First-principles data

[r2SCAN meta-GGA] Sr2Au3In6 in #189: Sr 4d partial density of states at the Fermi level per eV per Sr atom = 0.30, Au 5d partial density of states at the Fermi level per eV per Au atom = 0.060, In 5s partial density of states at the Fermi level per eV per In atom = 0.055, In 5p partial density of states at the Fermi level per eV per In atom = 0.36
[r2SCAN meta-GGA] SrYbZn2O2S2 in #156: Sr 4d partial density of states at the Fermi level per eV per Sr atom = 0.001, Yb 5d partial density of states at the Fermi level per eV per Yb atom = 0.008, Yb 4f partial density of states at the Fermi level per eV per Yb atom = 1.83, Zn 3d partial density of states at the Fermi level per eV per Zn atom = 0.00, O 2p partial density of states at the Fermi level per eV per O atom = 0.005, S 3p partial density of states at the Fermi level per eV per S atom = 0.003
[r2SCAN meta-GGA] VCrPt3 in #15: V 3d partial density of states at the Fermi level per eV per V atom = 1.07, Cr 3d partial density of states at the Fermi level per eV per Cr atom = 0.88, Pt 5d partial density of states at the Fermi level per eV per Pt atom = 0.41
[r2SCAN meta-GGA] Ca2Ir2Sn2B in C2/m: Ca 3d partial density of states at the Fermi level per eV per Ca atom = 0.25, Ir 5d partial density of states at the Fermi level per eV per Ir atom = 0.33, Sn 5s partial density of states at the Fermi level per eV per Sn atom = 0.037, Sn 5p partial density of states at the Fermi level per eV per Sn atom = 0.27, B 2p partial density of states at the Fermi level per eV per B atom = 0.14
[r2SCAN meta-GGA] ScPd6Cu in Fm-3m: Sc 3d partial density of states at the Fermi level per eV per Sc atom = 0.27, Pd 4d partial density of states at the Fermi level per eV per Pd atom = 0.80, Cu 3d partial density of states at the Fermi level per eV per Cu atom = 0.33
[r2SCAN meta-GGA] ordered Zr2.5Ti0.5Pd2 in #123: Zr 4d partial density of states at the Fermi level per eV per Zr atom = 1.07, Ti 3d partial density of states at the Fermi level per eV per Ti atom = 1.04, Pd 4d partial density of states at the Fermi level per eV per Pd atom = 0.22
[r2SCAN meta-GGA] Y2Ag3SnSe6 in #12: Ag 4d partial density of states at the Fermi level per eV per Ag atom = 0.061, Y 4d partial density of states at the Fermi level per eV per Y atom = 0.11, Sn 5s partial density of states at the Fermi level per eV per Sn atom = 0.49, Sn 5p partial density of states at the Fermi level per eV per Sn atom = 0.037, Se 4p partial density of states at the Fermi level per eV per Se atom = 0.20
[r2SCAN meta-GGA] Pd8Zn2Al in #12: Pd 4d partial density of states at the Fermi level per eV per Pd atom = 0.28, Zn 3d partial density of states at the Fermi level per eV per Zn atom = 0.006, Al 3p partial density of states at the Fermi level per eV per Al atom = 0.31